Computed values

compound; space group; method; remark; result
W2S3Se; P3m1, trigonal; vdW-DF-C09; -; "unit cell volume 217.0 Å³; number of atoms in the cell 12"
corundum vanadium trioxide; -; MACE-MPA-0 (machine-learned potential); doubtful: it relaxed to a cell whose proportions differ from the given one's by over 8%; cell volume V (hexagonal axes, 30 atoms) 319.6 Å³
lanthanum indium oxide; P63/mmc, hexagonal; DFT (LDA); -; "unit cell volume 152.9 Å³; number of formula units Z 2"
MgCuPBr; P4/mmm, tetragonal; PET-OMat-S (machine-learned potential); -; "unit cell volume 74.97 Å³; number of formula units Z 1; volume per atom 18.74 Å³"
ZnSnTe2; P-6m2, hexagonal; rev-vdW-DF2; -; unit cell volume (8 atoms) 296.9 Å³
Be3ScN3; P63/mmc, hexagonal; DFT (r2SCAN); -; "unit cell volume (14 atoms) 113.7 Å³; volume per atom 8.120 Å³"
CdAlGeAs3; I-42d; r²SCAN+rVV10; -; cell volume V (Z = 8) 1156 Å³
cubic tripotassium bismuthide; -; WC; -; conventional cell volume (Z = 4) 618.1 Å³
ZrAgNi4; F-43m; DFT (LDA); -; "unit-cell volume 297.9 Å³; number of atoms in the cell 24"
SrZn2GaGe; I4mm; PBEsol+D3(BJ); -; "cell volume V 188.0 Å³; number of atoms in the cell 10"
Ti4AlN3; P63/mmc, hexagonal; optPBE-vdW; -; unit cell volume (Z = 2) 183.6 Å³
calcium molybdenum oxide; I41/a, tetragonal; DFT (r2SCAN); -; unit-cell volume (Z = 4) 310.8 Å³
Ga6P3Sb2As; C2, monoclinic; DFT (r2SCAN); -; unit cell volume (Z = 2) 559.6 Å³
BaIn2O4; P21/m, monoclinic; hybrid DFT (HSE06); -; cell volume V (Z = 2) 219.6 Å³
Sr2ZnO3; C2/c, monoclinic; hybrid DFT (HSE06); -; "conventional cell volume 730.1 Å³; number of atoms in the cell 48; volume per atom 15.21 Å³"
C10H16N2O3Te4; C2/c; SCAN+rVV10; -; "cell volume (Z = 4) 1757 Å³; volume per atom 12.55 Å³"
La17GdO24Cl6; P1, triclinic; DFT (r2SCAN); -; "unit cell volume 961.0 Å³; number of atoms in the cell 48"
AuSe2; Pnnm, orthorhombic; DFT (PBE); -; "unit cell volume (Z = 2) 163.0 Å³; volume per atom 27.16 Å³"
LiTmO2; I41/amd; hybrid DFT (HSE06); -; "conventional cell volume 192.8 Å³; number of atoms in the cell 16; volume per atom 12.05 Å³"
TlCdVO4; P21/m, monoclinic; r²SCAN+rVV10; -; "unit cell volume 231.8 Å³; number of atoms in the cell 14"
Ti4GeSiC2; P-6m2, hexagonal; DFT (r2SCAN); -; "conventional cell volume 104.6 Å³; number of formula units Z 1; volume per atom 13.08 Å³"
La3Pt4Ge4; P-4m2; DFT (r2SCAN); -; volume of the unit cell (11 atoms) 235.4 Å³
Ca2La4PdPt5; I4/mmm, tetragonal; hybrid DFT (HSE06); -; "conventional cell volume 567.6 Å³; number of formula units Z 2"
La2TaNb3Co4; C222, orthorhombic; SG4; -; "conventional cell volume 363.1 Å³; number of formula units Z 2; volume per atom 18.16 Å³"